Computed values

Co<sub>3</sub>GaC (Pm-3m) by PBEsol -> unit-cell volume (5 atoms) 50.08 Å³
BaSr<sub>2</sub>Zn (P4mm) by PET-OMAD-S (machine-learned potential) -> unit-cell volume (Z = 1) 165.3 Å³
K<sub>2</sub>HgTe<sub>2</sub> (Ibam) by r²SCAN -> unit-cell volume (20 atoms) 776.6 Å³
Rh<sub>2</sub>Ni<sub>3</sub> (I4/mmm) by HSE06 (remark: doubtful: the cell isn't fully relaxed) -> unit-cell volume 124.3 Å³, number of atoms in the cell 10
Sr<sub>7</sub>PdSn<sub>8</sub>O<sub>24</sub> (P4mm) by r2SCANh -> unit-cell volume (40 atoms) 530.4 Å³, volume per atom 13.26 Å³
chalcopyrite beryllium silicon nitride (I-42d) by PBEsol -> unit-cell volume (16 atoms) 134.7 Å³
TaNbNi<sub>6</sub> (Cmmm) by MACE-MPA-0 (machine-learned potential) -> unit-cell volume (16 atoms) 200.4 Å³, volume per atom 12.52 Å³
brannerite-type magnesium metavanadate by r²SCAN -> unit-cell volume 202.3 Å³, number of atoms in the cell 18, volume per atom 11.24 Å³
GaSc4N5 (I4/m) by PBEsol -> unit-cell volume 218.1 Å³, number of formula units Z 2
Ca4SbSe3 (Immm) by r2SCAN+rVV10 -> unit-cell volume 875.8 Å³, number of formula units Z 4
In<sub>2</sub>GaAlS<sub>6</sub> (R3) by PBE -> unit-cell volume (hexagonal axes, 30 atoms) 612.7 Å³
Sc<sub>3</sub>Pt<sub>2</sub>In<sub>3</sub> (P-62m) by r2SCAN+rVV10 -> unit-cell volume 159.9 Å³, number of formula units Z 1
WMoSe3Te (P3m1) by PBE+D3(BJ) -> unit-cell volume (6 atoms) 124.9 Å³
ZrSi<sub>2</sub>GeO<sub>8</sub> (P2/m) by rigid-ion Morse (force field) -> unit-cell volume 116.1 Å³, number of formula units Z 1, volume per atom 9.672 Å³
LiAlTe2 (I-42d) by HSE06 -> unit-cell volume 479.5 Å³, number of atoms in the cell 16
ditantalum silicide (I4/mcm) by PBEsol -> unit-cell volume (Z = 4) 189.8 Å³